According to PBEsol+DMFT, the iron cobalt sulfide FeCoS2 (space group No. 115) has an electronic heat capacity coefficient γ of 6.264 mJ/(mol K²). According to r²SCAN, the lanthanum germanide LaGe5 (space group No. 71) has an isochoric heat capacity (50 K) of 66.6 J/(mol K), an isochoric heat capacity (100 K) of 115.2 J/(mol K), an isochoric heat capacity (200 K) of 139.2 J/(mol K), an isochoric heat capacity (298 K) of 144.6 J/(mol K), an isochoric heat capacity (600 K) of 148.2 J/(mol K) and an isochoric heat capacity (1000 K) of 149.4 J/(mol K).